First-principles data

Within r²SCAN, MgGaAs (Cmcm) is found to have a volume of 20 Å3/atom.